formula, space group, system, functional, remark, result
tetragonal AgTaF6, P42/mcm, hole carriers, HSE06 with spin–orbit coupling, "The holes are so heavy that they may hop rather than move in bands, which the calculation assumes", thermopower at 600 K for a doping level of 1e+18 cm⁻³ 823 uV/K; thermopower at 600 K for a doping level of 1e+19 cm⁻³ 624 uV/K; thermopower at 600 K for a doping level of 1e+20 cm⁻³ 426 uV/K; thermopower at 600 K for a doping level of 1e+21 cm⁻³ 226 uV/K
trigonal CeYCu2Si2, P-3m1, -, r²SCAN, -, interband ε2 at 0.5 eV 18; interband ε2 at 0.75 eV 20; interband ε2 at 1 eV 39; interband ε2 at 1.25 eV 33; interband ε2 at 1.5 eV 28; interband ε2 at 2 eV 15
cubic BaTiIrIn, F-43m, -, GGA-PBEsol, doubtful, crystallographic density Dx 9.910 g cm⁻³
SrVHTeO6, P21/c, -, r²SCAN, -, hull distance 0.0 meV atom⁻¹; cohesive energy Ec 4.97 eV per atom; crystallographic density Dx 4.25 g cm⁻³; heat of formation with spin-orbit effects included -2.150 eV per atom
hexagonal CsK4AgP2, P63/mmc, -, r2SCAN+rVV10, -, average volume per atom 33.5 Å³/atom
YPt2B, P6222, "B and Pt on each other's sites, charge: 0", r²SCAN, "ends as another defect, in which an exchanged atom lies far from the site that it was given", ΔE for site exchange of a nearby atom pair 3.83 eV
MnFeSi2O6, C2/c, -, r2SCAN+U, -, calculated minimum direct band gap 3.15 eV
monoclinic CaGeSi, P2/m, -, r²SCAN, -, interband ε2 at 3 eV 21; interband ε2 at 5 eV 11